Simulation summary

compound	space group	method	result
PdNiSi$_{4}$	R-3m	DFT-PBE	volume of the unit cell (hexagonal axes, 18 atoms) 272.5 Å³; volume per atom 15.14 Å³
GaTiSbO6	P-31m	r2SCAN+rVV10	volume of the unit cell (Z = 2) 185.0 Å³; volume per atom 10.28 Å³
Mo$_{4}$S$_{3}$Se$_{3}$Te$_{2}$	P3m1	PET-OMat-S+D3(BJ) (machine-learned potential)	volume of the unit cell (12 atoms) 238.1 Å³; volume per atom 19.84 Å³
CoNiAg	P3m1	EAM (force field)	volume of the unit cell (Z = 1) 40.22 Å³
RbLu$_{5}$Te$_{8}$	C2/m	r2SCAN+rVV10	volume of the unit cell (Z = 2) 959.0 Å³; volume per atom 34.25 Å³
ClF (chlorine monofluoride)	Cm	r2SCAN+rVV10	volume of the unit cell (Z = 10) 414.4 Å³
GdAuOS	Cmme	SevenNet-0 (machine-learned potential)	volume of the unit cell (16 atoms) 291.2 Å³; volume per atom 18.20 Å³
LiMgIn2P3	I-4m2	DFT-r2SCAN	volume of the unit cell 314.3 Å³; number of formula units Z 2; volume per atom 22.45 Å³